Calculated properties

At the r²SCAN+U+rVV10 level, K2NaMnCl6 in I4/m shows a unit cell volume of 496.8 Å³, a number of atoms in the cell of 20 and a volume per atom of 24.84 Å³.
According to DFT (PBEsol), Ca4Hf3RuO12 in P4/mmm has a unit cell volume of 259.3 Å³ and a number of formula units Z of 1.
At the HSE03 level, TiTa2Ge6 in C222 shows a unit cell volume (18 atoms) of 285.4 Å³.
At the r2SCAN meta-GGA level, V4SiC2 in Cmcm shows a cell volume (28 atoms) of 303.8 Å³ and a volume per atom of 10.85 Å³.
At the r2SCAN meta-GGA level, SrZn2Sb2 in P-3m1 shows a conventional cell volume (Z = 1) of 136.5 Å³.
According to r2SCAN meta-GGA, V2B in I4/mcm has a volume of the unit cell of 124.9 Å³ and a number of formula units Z of 4.
According to HSE06 hybrid DFT, AgCuAl in Ama2 has a cell volume V of 176.5 Å³ and a number of atoms in the cell of 12.
At the PBE+U level, olivine lithium cobalt arsenate shows a cell volume V (Z = 4) of 316.4 Å³.
According to r2SCAN meta-GGA, Mn6O in P-31m has a volume of the conventional unit cell of 69.62 Å³, a number of formula units Z of 1 and a volume per atom of 9.946 Å³.
At the DFT (PBEsol) level, ZrNbSi2P2 in P4mm shows a unit cell volume of 94.27 Å³ and a number of formula units Z of 1.
According to PET-OMat-S+D3(BJ) (machine-learned potential), MgCd3ZnTe5 in R3m has a volume of the conventional unit cell (hexagonal axes) of 990.6 Å³ and a number of formula units Z of 3.
At the DFT (PBEsol) level, La3GaO in P4/mmm shows a cell volume (Z = 1) of 115.9 Å³.
At the r2SCAN meta-GGA level, LiLuPd2 in Fm-3m shows a volume of the unit cell of 274.1 Å³ and a number of formula units Z of 4.
At the MACE-MPA-0 (machine-learned potential) level, CuAgO3 in C2 shows a unit-cell volume of 242.7 Å³ and a number of atoms in the cell of 20.
At the EAM (force field) level, Co2Pt2Cu3 in C2/m shows a unit cell volume of 169.2 Å³ and a number of atoms in the cell of 14.
According to DFT-LDA, Si4Ge3Sn in Pm has a conventional cell volume of 179.1 Å³, a number of atoms in the cell of 8 and a volume per atom of 22.38 Å³.
According to DFT (PBEsol), scandium aluminate in R3c has a cell volume V (hexagonal axes, 30 atoms) of 292.6 Å³.
According to optB88-vdW, Lu3Ru2Zn4 in C2/m has a unit cell volume (18 atoms) of 335.4 Å³.
According to HSE06 hybrid DFT, Nb2PtPd in I4/mmm has a conventional cell volume of 127.6 Å³ and a number of atoms in the cell of 8.
According to HSE06 hybrid DFT, NaGaTe2 in P-4m2 has a cell volume V of 137.3 Å³ and a number of formula units Z of 1.
At the DFT (PBEsol) level, Na2BiSbTe4 in C2/m shows a cell volume V (Z = 2) of 503.4 Å³.
According to DFT (PBEsol), γ-molybdenum monocarbide in P-6m2 has a cell volume (2 atoms) of 20.31 Å³.
According to DFT (PBE), AuAsSn2O6 in Pmm2 (remark: doubtful) has a cell volume of 142.5 Å³, a number of atoms in the cell of 10 and a volume per atom of 14.25 Å³.
According to MACE-MPA-0 (machine-learned potential), WTaSTe3 in Pm has a volume of the conventional unit cell of 319.0 Å³ and a number of atoms in the cell of 12.
At the DFT (PBEsol) level, Ga4PN2Sb in I-4 shows a cell volume of 266.6 Å³, a number of atoms in the cell of 16 and a volume per atom of 16.66 Å³.
According to rev-vdW-DF2, CuZnGe in F-43m has a unit cell volume of 197.2 Å³ and a number of formula units Z of 4.
According to DFT (PBEsol), Lu4NO3 in Pm-3m has a unit-cell volume (8 atoms) of 100.8 Å³.
At the r2SCAN meta-GGA level, LiMgCo12P8 in P-6m2 shows a conventional cell volume of 242.3 Å³ and a number of atoms in the cell of 22.
According to r²SCAN+U, CaMn3O6 in P21/c has a cell volume V (Z = 8) of 872.0 Å³.
At the r2SCAN meta-GGA level, PTO in P63mc shows a cell volume V (10 atoms) of 155.8 Å³.
According to DFT (PBEsol), MgCd3Zn2O6 in P3m1 has a volume of the unit cell (12 atoms) of 167.9 Å³.
At the MACE-MPA-0 (machine-learned potential) level, CoAg3Sn4 in P-3m1 shows a unit cell volume of 175.7 Å³, a number of atoms in the cell of 8 and a volume per atom of 21.96 Å³.